The (100) surface of LaPt2B2C (space group I4/mmm) (7.7 Å film) was studied in r²SCAN, where its E_surf equals 1.8 J m-2.

CoMn3Si4(01-12) surface (space group R3, No. 146) was studied in r²SCAN, where its E_surf equals 1.8 J m-2.

The (100) surface of Ag2HgSnSe2S2 (space group C2) (ending in Ag over Se) was studied in r2SCAN+rVV10, where its E_surf equals 0.3 J m-2.